Calculated properties

## orthorhombic YMnO3 in Pnma
r2SCAN+U results
energy above hull: 7 meV/atom
density: 5.60 g/cm³
experiment: YMnO3 (hexagonal, P63cm): density = 5.14 g/cm³ (single crystal)

## AlB2-type ScB2 in P6/mmm
r²SCAN results
formation energy: -0.9 eV/atom
experiment: formation enthalpy = -307 kJ/mol, or -1.061 eV/atom (AlB2 type, solution calorimetry)

## amorphous As0.38Se0.35Ge0.27
r2SCAN+rVV10 results
remark: a learned potential made the glass
mean Born charge (As): 0.02 e
mean Born charge (Ge): 1.99 e
mean Born charge (Se): -1.56 e

## PtCoSr3O6 in C2/c
r2SCAN+U results
mean Bader charge (Sr): 1.60 e
mean Bader charge (Co): 1.29 e
mean Bader charge (Pt): 1.45 e
mean Bader charge (O): -1.26 e

## Mg3P2 in P4_2/nmc, at 600 K
r²SCAN results
lattice thermal conductivity: 2.6 W/(m K)
isotopically pure lattice thermal conductivity: 2.6 W/(m K)
lattice thermal conductivity in 100 nm grains: 2.1 W/(m K)
lattice thermal diffusivity: 1.4 mm²/s
isochoric heat capacity: 1.84 MJ/(m³ K)
heat capacity weighted anharmonic linewidth percent of frequency: 3.8

## SnMgLaCa in F-43m
r²SCAN results
elastic constant (C11): 50.5 GPa
elastic constant (C12): 35.1 GPa
elastic constant (C44): 39.9 GPa

## InRu5Ta4 in P4/mmm
r²SCAN results
resistivity times mean free path along worst axis: 96.8 ×10⁻¹⁶ Ω m²
spin polarisation of current: 28 %

## YCd2Si2 in I4/mmm
PBEsol results
lowest optical phonon at the zone centre (negative if imaginary): 75.31 cm⁻¹

## Zn2Ni2Mn in C2/m
r²SCAN results
unscreened plasma energy of free electrons: 6.12 eV
least unscreened plasma energy over polarisations: 5.90 eV
lowest plasmon: 13.74 eV
plasmonic quality −ε1/ε2 at 633 nm: 0.14
sunlight absorbed by an opaque piece: 39 %
daylight through a 10 nm film: 25 %

## Ni3Zr3Sb4 in I-43d, at 300 K
r²SCAN results
frequency below which heat is carried (50%): 57 cm-1
frequency below which heat is carried (90%): 127 cm-1

## Zr2Ni2Rh in P4/mbm
r²SCAN results
electrons per atom (filled shells, Zr 4d): 3.1
band centre from the Fermi level (filled shells, Zr 4d): -2.51 eV
electrons per atom (filled shells, Ni 3d): 8.8
band centre from the Fermi level (filled shells, Ni 3d): -2.32 eV
electrons per atom (filled shells, Rh 4d): 8.3
band centre from the Fermi level (filled shells, Rh 4d): -2.29 eV

## Cu3Au-type SnPt3, Si replacing Sn, 25% Si
r²SCAN results
density of states within about 0.4 eV of the Fermi level: 0.271 states/eV per atom